Calculations on ordered ZnSe<sub>0.5</sub>S<sub>0.5</sub> (#115) with rSCAN yield a unit-cell volume (4 atoms) of 83.72 Å³.
With PBE+D3, we obtain for ordered Al<sub>0.5</sub>In<sub>0.5</sub>Sb (#160) a cell volume V (hexagonal axes, 12 atoms) of 394.0 Å³.
Calculations on Be<sub>2</sub>SSe<sub>4</sub>Zn<sub>3</sub> (#8) with PET-MAD-S 1.6+D3(BJ) (machine-learned potential) yield a unit cell volume (Z = 2) of 386.8 Å³.
Calculations on AgNiSn<sub>8</sub> (#21) with r2SCAN meta-GGA yield a unit cell volume (20 atoms) of 483.3 Å³.